hcp Rb in P6₃/mmc, no. 194 was studied in PBEsol+D3(BJ), where its cell volume V equals 158.7 Å³, its number of atoms in the cell equals 2 and its volume per atom equals 79.37 Å³.
GaAl₄N₂P₃ in I4̄m2, no. 119 was studied in r2SCAN+D3(BJ), where its unit cell volume equals 311.4 Å³, its number of formula units Z equals 2 and its volume per atom equals 15.57 Å³.
ZrRu₃B in Pm3̄m, no. 221 was studied in r2SCAN, where its volume of the unit cell equals 69.10 Å³, its number of formula units Z equals 1 and its volume per atom equals 13.82 Å³.
Sc₆AlN₇ in I4/mmm, no. 139 was studied in PET-OMat-S (machine-learned potential), where its volume of the conventional unit cell equals 312.9 Å³ and its number of atoms in the cell equals 28.